First-principles data

Formula; Symmetry; Theory; Result
monoclinic C18H17ClFNOS; P2_1, #4; r2SCAN+rVV10; mean Bader basin volume V_Bader of F 16.6 Å^3
RbGeI3; P212121; r2SCAN+rVV10; "mean Bader basin volume V_Bader of Rb 29.0 Å^3; mean Bader basin volume V_Bader of Ge 20.0 Å^3; mean Bader basin volume V_Bader of I 47.3 Å^3"
triclinic Bi2N2Se3; P-1, #2; r2SCAN+rVV10; "mean Bader basin volume V_Bader of Bi 26.3 Å^3; mean Bader basin volume V_Bader of N 17.7 Å^3; mean Bader basin volume V_Bader of Se 35.8 Å^3"
monoclinic ZnIn; P2_1/m, #11; r2SCAN; "mean Bader basin volume V_Bader of Zn 17.7 Å^3; mean Bader basin volume V_Bader of In 23.8 Å^3"
tetragonal Zr4CuAl2; I4mm, #107; r2SCAN; "mean Bader basin volume V_Bader of Zr 18.3 Å^3; mean Bader basin volume V_Bader of Cu 18.8 Å^3; mean Bader basin volume V_Bader of Al 21.3 Å^3"
monoclinic La4PdSn; P2_1/m, #11; r2SCAN; "mean Bader basin volume V_Bader of La 27.7 Å^3; mean Bader basin volume V_Bader of Pd 33.1 Å^3; mean Bader basin volume V_Bader of Sn 40.6 Å^3"
orthorhombic K4BiF; Cmcm, #63; r2SCAN+rVV10; "mean Bader basin volume V_Bader of K 24.8 Å^3; mean Bader basin volume V_Bader of Bi 81.5 Å^3; mean Bader basin volume V_Bader of F 18.2 Å^3"
monoclinic RbBaAs3; C2/m, #12; r2SCAN+rVV10; "mean Bader basin volume V_Bader of Rb 30.4 Å^3; mean Bader basin volume V_Bader of Ba 28.8 Å^3; mean Bader basin volume V_Bader of As 35.4 Å^3"
tetragonal Sr2Rh4GaAs3; P-4m2, #115; r2SCAN; "mean Bader basin volume V_Bader of Sr 17.1 Å^3; mean Bader basin volume V_Bader of Rh 19.8 Å^3; mean Bader basin volume V_Bader of Ga 14.7 Å^3; mean Bader basin volume V_Bader of As 19.1 Å^3"
monoclinic KTiVBr6; C2/c, #15; r2SCAN+U+rVV10; "mean Bader basin volume V_Bader of K 21.9 Å^3; mean Bader basin volume V_Bader of Ti 10.4 Å^3; mean Bader basin volume V_Bader of V 12.2 Å^3; mean Bader basin volume V_Bader of Br 38.3 Å^3"
tetragonal Ba2Pt4Sn3Ge; P-4m2, #115; r2SCAN; "mean Bader basin volume V_Bader of Ba 25.0 Å^3; mean Bader basin volume V_Bader of Pt 26.1 Å^3; mean Bader basin volume V_Bader of Sn 20.7 Å^3; mean Bader basin volume V_Bader of Ge 18.8 Å^3"
triclinic Sr2C2I; P-1, #2; r2SCAN+rVV10; "mean Bader basin volume V_Bader of Sr 19.9 Å^3; mean Bader basin volume V_Bader of C 19.5 Å^3; mean Bader basin volume V_Bader of I 49.7 Å^3"
orthorhombic La6Pd2Sn; Immm, #71; r2SCAN; "mean Bader basin volume V_Bader of La 30.0 Å^3; mean Bader basin volume V_Bader of Pd 29.2 Å^3; mean Bader basin volume V_Bader of Sn 45.3 Å^3"
triclinic C4H12Co2N2O8P2; P-1, #2; r2SCAN+U+rVV10; "mean Bader basin volume V_Bader of N 10.3 Å^3; mean Bader basin volume V_Bader of H 4.3 Å^3; mean Bader basin volume V_Bader of Co 11.5 Å^3; mean Bader basin volume V_Bader of C 7.6 Å^3; mean Bader basin volume V_Bader of P 2.8 Å^3; mean Bader basin volume V_Bader of O 16.2 Å^3"
monoclinic Y2ZrTe4; C2/m, #12; r2SCAN+rVV10; "mean Bader basin volume V_Bader of Y 16.5 Å^3; mean Bader basin volume V_Bader of Zr 17.0 Å^3; mean Bader basin volume V_Bader of Te 41.9 Å^3"
LaMg2GaGe; I4mm; r2SCAN; "mean Bader basin volume V_Bader of La 25.2 Å^3; mean Bader basin volume V_Bader of Mg 7.4 Å^3; mean Bader basin volume V_Bader of Ga 36.2 Å^3; mean Bader basin volume V_Bader of Ge 36.7 Å^3"
monoclinic La6CoIn; C2/m, #12; r2SCAN; "mean Bader basin volume V_Bader of La 33.0 Å^3; mean Bader basin volume V_Bader of Co 22.7 Å^3; mean Bader basin volume V_Bader of In 43.5 Å^3"
monoclinic Sc8IrGa2; C2/m, #12; r2SCAN; "mean Bader basin volume V_Bader of Sc 14.5 Å^3; mean Bader basin volume V_Bader of Ir 42.5 Å^3; mean Bader basin volume V_Bader of Ga 36.6 Å^3"
KZnSbSe3; P21/m; r2SCAN+rVV10; "mean Bader basin volume V_Bader of K 21.4 Å^3; mean Bader basin volume V_Bader of Zn 14.2 Å^3; mean Bader basin volume V_Bader of Sb 23.1 Å^3; mean Bader basin volume V_Bader of Se 35.6 Å^3"
tetragonal Ti8ON4; P-4m2, #115; r2SCAN; "mean Bader basin volume V_Bader of Ti 11.7 Å^3; mean Bader basin volume V_Bader of O 10.1 Å^3; mean Bader basin volume V_Bader of N 11.5 Å^3"
KBiZnSe3; P21/m; r2SCAN+rVV10; "mean Bader basin volume V_Bader of K 21.5 Å^3; mean Bader basin volume V_Bader of Bi 23.6 Å^3; mean Bader basin volume V_Bader of Zn 14.2 Å^3; mean Bader basin volume V_Bader of Se 36.4 Å^3"
monoclinic Sr2NbMoO6; P2_1/c, #14; r2SCAN+U; "mean Bader basin volume V_Bader of Sr 16.0 Å^3; mean Bader basin volume V_Bader of Nb 8.8 Å^3; mean Bader basin volume V_Bader of Mo 11.8 Å^3; mean Bader basin volume V_Bader of O 13.1 Å^3"
triclinic La6CrGe2Se14; P1, #1; r2SCAN+rVV10; "mean Bader basin volume V_Bader of La 21.6 Å^3; mean Bader basin volume V_Bader of Cr 12.8 Å^3; mean Bader basin volume V_Bader of Ge 14.6 Å^3; mean Bader basin volume V_Bader of Se 31.2 Å^3"
hexagonal ordered Hf0.5Ti0.5As; P-6m2, #187; r2SCAN; "mean Bader basin volume V_Bader of Hf 14.0 Å^3; mean Bader basin volume V_Bader of Ti 10.5 Å^3; mean Bader basin volume V_Bader of As 24.8 Å^3"
rhombohedral Fe6CoPt; R-3m, #166; r2SCAN; "mean Bader basin volume V_Bader of Fe 11.1 Å^3; mean Bader basin volume V_Bader of Co 12.3 Å^3; mean Bader basin volume V_Bader of Pt 18.9 Å^3"
Eu2IrGa3; P63/mmc; r2SCAN; "mean Bader basin volume V_Bader of Eu 19.1 Å^3; mean Bader basin volume V_Bader of Ir 24.8 Å^3; mean Bader basin volume V_Bader of Ga 18.6 Å^3"
La2Ru2Ga; C2/c; r2SCAN; "mean Bader basin volume V_Bader of La 22.5 Å^3; mean Bader basin volume V_Bader of Ru 23.1 Å^3; mean Bader basin volume V_Bader of Ga 19.1 Å^3"
orthorhombic HoCo2In; Pmma, #51; r2SCAN; "mean Bader basin volume V_Bader of Ho 16.9 Å^3; mean Bader basin volume V_Bader of Co 14.2 Å^3; mean Bader basin volume V_Bader of In 26.0 Å^3"
trigonal Nb4Al2CN; P-3m1, #164; r2SCAN; "mean Bader basin volume V_Bader of Nb 14.9 Å^3; mean Bader basin volume V_Bader of Al 16.9 Å^3; mean Bader basin volume V_Bader of C 10.6 Å^3; mean Bader basin volume V_Bader of N 10.3 Å^3"
tetragonal YRhGaAl4; P4/mmm, #123; r2SCAN; "mean Bader basin volume V_Bader of Y 15.2 Å^3; mean Bader basin volume V_Bader of Rh 37.4 Å^3; mean Bader basin volume V_Bader of Ga 23.6 Å^3; mean Bader basin volume V_Bader of Al 12.2 Å^3"
orthorhombic CaPdAl2; Pnma, #62; r2SCAN; "mean Bader basin volume V_Bader of Ca 14.1 Å^3; mean Bader basin volume V_Bader of Pd 33.2 Å^3; mean Bader basin volume V_Bader of Al 15.9 Å^3"
monoclinic TlBaSrCa2Cu3O9; Pm, #6; r2SCAN; "mean Bader basin volume V_Bader of Tl 18.8 Å^3; mean Bader basin volume V_Bader of Ba 21.7 Å^3; mean Bader basin volume V_Bader of Sr 16.0 Å^3; mean Bader basin volume V_Bader of Ca 11.0 Å^3; mean Bader basin volume V_Bader of Cu 10.1 Å^3; mean Bader basin volume V_Bader of O 12.8 Å^3"